Computed values

Compound, Symmetry, Functional, Result
SrCa2PuTe4, P2/m, r²SCAN+rVV10, cell volume V 265.8 Å³; number of atoms in the cell 8
ZrGe2WO8, Cmm2, PBEsol, cell volume V 260.2 Å³; number of formula units Z 2; volume per atom 10.84 Å³
CoNbBr6, P1, r²SCAN+U+rVV10, volume of the conventional unit cell 231.2 Å³; number of atoms in the cell 8; volume per atom 28.90 Å³
IrPtNi4Al6, I4mm, PET-OMat-S (machine-learned potential), cell volume V (24 atoms) 308.9 Å³
BaRu2SiP, I4mm, PET-OMat-S (machine-learned potential), unit-cell volume (Z = 2) 206.3 Å³; volume per atom 20.63 Å³
Ti3MnCo4, R-3m, r²SCAN, "unit cell volume (hexagonal axes, 24 atoms) 310.6 Å³"
Ra2La3Cu2AmO10, Amm2, r²SCAN+U, unit cell volume (36 atoms) 552.6 Å³
WRh, Pmma, PET-MAD-S 1.6 (machine-learned potential), cell volume V (4 atoms) 58.43 Å³